Sr5Mo2N7 in P-1, S on N's site, site 2i at 0.47 0.35 0.42, in the growth that favours it most
functional: r2SCAN with HSE06 band edges
remark: further charges may be stable
formation energy with Fermi level in mid gap: 1.98 eV

Rb₂AgNbS₄ in Fddd, substitutional Sr on the Ag site, in the growth limit that most favours this defect
functional: r2SCAN+rVV10 with HSE06 band edges
remark: further charges may be stable
formation energy with Fermi level in mid gap: 2.34 eV

MgHgTe₂ in I4̄2d, substitutional Li on the Mg site, in the growth limit that most favours this defect
functional: r2SCAN+rVV10 with HSE06 band edges
formation energy with Fermi level in mid gap: 0.25 eV

Ca₃InP₃ in Pnma, antisite Ca on the In sublattice, in the growth limit that most favours this defect
functional: r2SCAN with HSE06 band edges
remark: further charges may be stable
formation energy with Fermi level in mid gap: 0.53 eV

chalcopyrite MgSnP₂, substitutional O on the P site, in the growth limit that most favours this defect
functional: r2SCAN with HSE06 band edges
formation energy with Fermi level in mid gap: 2.70 eV

Ag₂SnTeS₂ in Imm2, missing Te atom, in the growth limit that most favours this defect
functional: r2SCAN+rVV10 with HSE06 band edges
formation energy with Fermi level in mid gap: 1.20 eV

sphalerite-type cadmium(II) telluride, substitutional In on the Cd site, in the growth limit that most favours this defect
functional: r2SCAN+rVV10 with HSE06 band edges
formation energy with Fermi level in mid gap: -0.01 eV

Na14Mg2Te9 in P-3, Co on Mg's site, in the growth that favours it most
functional: r2SCAN+rVV10 with HSE06 band edges
formation energy with Fermi level in mid gap: 0.71 eV

Mg₂CdSeS₂ in Cmc2₁, substitutional F on the Se site, in the growth limit that most favours this defect
functional: r2SCAN+rVV10 with HSE06 band edges
remark: further charges may be stable
formation energy with Fermi level in mid gap: 1.02 eV

beta-silver vanadium trioxide in Cm, substitutional Ti on the vanadium site, 2a site (0.42, 0, 0.64), in equilibrium with the host's decomposition products
functional: r2SCAN with HSE06 band edges
formation energy with Fermi level in mid gap: 0.81 eV

CaCdSn₂Se₄ in P2/m, H interstitial, in the growth limit that most favours this defect
functional: r2SCAN+rVV10 with HSE06 band edges
formation energy with Fermi level in mid gap: 1.70 eV

Ba₂CaF₆ in Immm, F self-interstitial, in the growth limit that most favours this defect
functional: r2SCAN with HSE06 band edges
formation energy with Fermi level in mid gap: -1.44 eV

NdEr₃S₆ in P2₁/m, missing Er atom, 2e site at (0.44, 0.25, 0.33), most favorable growth conditions for the defect
functional: r2SCAN with HSE06 band edges
remark: further charges may be stable
formation energy with Fermi level in mid gap: 2.25 eV

AgIn₂SbTe₂ in Cmc2₁, antisite Sb on the Te sublattice, in the growth limit that most favours this defect
functional: r2SCAN+rVV10 with HSE06 band edges
formation energy with Fermi level in mid gap: 0.13 eV

Ca2NF in Fd-3m, Li on Ca's site, in the growth that favours it most
functional: r2SCAN with HSE06 band edges
remark: further charges may be stable
formation energy with Fermi level in mid gap: 0.78 eV

olivine-type Mg₂SiS₄, antisite S on the Si sublattice, in the growth limit that most favours this defect
functional: r2SCAN with HSE06 band edges
formation energy with Fermi level in mid gap: 2.20 eV